Computed values

With r2SCAN meta-GGA, we obtain for HfZr2Au4Sn4 [No. 121] a valence-band hole effective mass within the ab plane of 0.36 mₑ. Calculations on Sc2H2Br3Cl [No. 156] with r²SCAN+rVV10 yield a hull distance of 3 meV atom⁻¹, an E_coh per atom of 3.98 eV/atom and a ρ of 4.09 g/cm^3. With r2SCAN meta-GGA, we obtain for an ytterbium substitutional on tantalum in tantalum-oxygen glass (28.6 at.% Ta and 71.4 at.% O) (average over sites) (remark: the same calculation in HSE06 failed its lab check; a learned potential made the glass) a (0/-) thermodynamic transition level above the valence band edge of 0.86 eV, a (-/2-) thermodynamic transition level above the valence band edge of 0.58 eV, a (2-/3-) thermodynamic transition level above the valence band edge of 3.44 eV and a (0/2-) thermodynamic transition level above the valence band edge of 0.72 eV. With r2SCAN meta-GGA, we obtain for Nb2CoAl3 [No. 194] a stiffness coefficient c11 of 288 GPa, a stiffness coefficient c12 of 98.9 GPa, a stiffness coefficient c13 of 104 GPa, a stiffness coefficient c33 of 277 GPa and a stiffness coefficient c44 of 118 GPa. Calculations on FeMnO3 [No. 11] (at 12 GPa) with PBEsol+DMFT yield a largest paramagnetic-state d-shell local moment at long times of 3.763 μB and a largest instantaneous d-electron local moment of 3.795 μB. With DFT-LDA, we obtain for HfPbO4 [No. 119] a computed E_g (direct) of 1.762 eV. Calculations on BiAs2S4 [No. 1] with r²SCAN with spin–orbit coupling (remark: The undoped crystal's own electrons and holes change the coefficient by 10 μV/K or more up to 10¹⁸ per cm³ at 900 K, and the second set's often at heavier doping and lower temperature too. Those values hang on the gap, and on giving electrons and holes the same relaxation time. r2SCAN usually makes a gap too narrow. HSE06 gives these bands a gap of 1.36 eV) yield an undoped Seebeck coefficient α at 600 K (scattering rate ∝ DOS) of -357 uV/K and an undoped Seebeck coefficient α at 900 K (scattering rate ∝ DOS) of -304 uV/K. Calculations on CdNpF6 [No. 225] with r²SCAN+U yield a site-resolved magnetic moment (Np) of 2.58 μB.